Simulation summary

| compound | symmetry | method | shifted CNL position E_CNL − EC [eV] |
|---|---|---|---|
| ordered Ge0.125Si0.875 | R3m | derived from HSE06 and from an estimate of the branch point (r2SCAN) | -1.032 |
| Cd9O2S7 | P-4m2 | derived from HSE06 and from an estimate of the branch point (r2SCAN+rVV10) | 0.81 |